Computed values

compound  space group  theory  ΔE_f [eV/atom]
ZrVO3(PO4)  P-1  DFT-r2SCAN  -2.88
Ni(NH3)2Br2  C2/m  r²SCAN+rVV10  -0.56
YTh2Se4  C2/m  r²SCAN+rVV10  -1.93
KCr2F6  P2_1/c  r²SCAN+U  -2.98
K3Be2F7  P2_1/c  r²SCAN+rVV10  -3.35
InZrTaN4  Ima2  DFT-r2SCAN  -1.11
BeSnF4  P2_1/m  r²SCAN+rVV10  -2.98
LaReN2  P4/mmm  r²SCAN+rVV10  -1.12